Calculated properties

formula  symmetry  method  result
Ta<sub>7</sub>Se<sub>2</sub>S  C2/m  r2SCAN+rVV10  cell volume (60 atoms) 1075 Å³
La2Ni2O3N  Fmmm  MACE-MPA-0 (machine-learned potential)  cell volume (32 atoms) 436.4 Å³
Ti<sub>2</sub>Si  I4/mcm  LDA  cell volume 177.1 Å³; number of formula units Z 4
β-acetonitrile (C<sub>2</sub>H<sub>3</sub>N)  -  HSE06+D3  unit cell volume (Z = 4) 241.7 Å³; volume per atom 10.07 Å³
Rb<sub>2</sub>CdO<sub>2</sub>  Ibam  PBEsol  unit cell volume (Z = 4) 418.3 Å³; volume per atom 20.92 Å³
AcHgBi<sub>2</sub>  P4/nmm  PBEsol  unit-cell volume (Z = 2) 240.7 Å³
Mg<sub>3</sub>CrN<sub>4</sub>  C2/m  PBEsol  cell volume V 369.3 Å³; number of atoms in the cell 32
La<sub>2</sub>Y<sub>2</sub>PtCu<sub>3</sub>  Pmm2  HSE06  conventional cell volume (8 atoms) 191.6 Å³